Calculated properties

We ran DFT-r2SCAN on WNb (space group P4/nmm, no. 129) (remark: doubtful) and found that its energy relative to the ordered Fd-3m structure is 21.93 meV/atom.